monoclinic intermetallic Nb3VRu2 (Pm) / MACE-MPA-0 (machine-learned potential) / volume of the unit cell 95.17 Å³ / number of atoms in the cell 6 / volume per atom 15.86 Å³
CoSeCl (C2/m) / DFT-LDA / unit-cell volume 209.1 Å³ / number of atoms in the cell 12 / volume per atom 17.43 Å³
ThCr2Si2-type SrCo2Si2 (I4/mmm) / DFT (r2SCAN) / unit cell volume 165.2 Å³ / number of atoms in the cell 10 / volume per atom 16.52 Å³
rhombohedral ruthenium zirconium niobium nitride (RuZrNbN2) (R3m) / PET-OMat-S (machine-learned potential) / volume of the unit cell (hexagonal axes, Z = 3) 189.3 Å³